First-principles data

Compound, Symmetry, Case, Functional, High-frequency dielectric constant used as input to AMSET
tetragonal lead titanium oxide, -, "temperature: 300, bands: hse06, carriers: holes, doping: 19", perturbation theory (r2SCAN), 6.4
YHPo, No. 187, "temperature: 300, bands: hse06, carriers: holes, doping: 19", perturbation theory (r2SCAN), 10.8